Simulation summary

We ran r2SCAN+rVV10 with HSE06 band edges on the Bi2MoO6(120)/Ca2GeO4(100) interface and found that its valence offset (film less substrate) is 0.544 eV and its conduction offset (film less substrate) is -1.86 eV.

We ran r2SCAN+U shifted to the HSE06 gap on MgMn4Si8O22 [P-1] and found that its refractive index at long wavelengths is 1.85, its electronic permittivity is 3.44, its birefringence at long wavelengths is 0.428, its birefringence at 589 nm is 1.458 and its onset of direct absorption at 1 per μm is 1.59 eV.

When Zr2TiMoS8 [P-3m1, no. 164] is calculated with rev-vdW-DF2, the volume is 20.1 Å³/atom.

We ran r2SCAN+U on CoF3 [C222, no. 21] and found that its energy above hull is 23 meV/atom and its density is 3.49 g/cm³. Experimentally, CoF3 (hexagonal, R-3c) has a density of 3.88 g/cm³.

We ran DFT-r2SCAN on Sc4NbZn5 [P4/mmm, no. 123] and found that its interband ε2 (3 eV) is 14 and its interband ε2 (5 eV) is 6.8.

We ran DFT-r2SCAN on Li5SbO5 [C2/m, no. 12] and found that its highest polar longitudinal frequency is 817 cm-1.

When Be2Nd2SiO7 [P-42_1m, no. 113] is calculated with PBEsol+U+SOC, the largest spin moment on one atom is 2.792 μB and the largest orbital moment on one atom, in size is 2.002 μB.

When magnesium substituting for scandium in calcite-type ScBO3 (growth conditions giving the lowest defect formation energy) is calculated with r2SCAN with HSE06 band edges (remark: further charges may be stable), the formation energy with Fermi level at valence band top (charge 0) is 1.60 eV and the formation energy with Fermi level at valence band top (charge -1) is 2.91 eV.

When BiNbO4 [I4_1/a, no. 88] is calculated with DFT-r2SCAN, the energy above hull is 25 meV/atom, the cohesive energy is 5.63 eV/atom, the density is 7.56 g/cm³ and the formation energy with spin-orbit coupling is -2.185 eV/atom. When BiNbO4 (phase not stated) is measured, the density is 7.297 g/cm³ (from XRD lattice parameters).

When Cu4SnPbTe6 [Cm] is calculated with PET-OMat-S (machine-learned potential) (remark: without LO-TO splitting), the top optical phonon is 173 cm-1.

When CaMnO3 [R-3, no. 148] is calculated with r2SCAN + SOC, the magnetic anisotropy constant is 0.092 MJ/m³ and the magnetic anisotropy energy is 0.033 meV per magnetic atom.

We ran r2SCAN+U on FeRuO4 [I4_1md, no. 109] (remark: without LO-TO splitting) and found that its top optical phonon is 748 cm-1.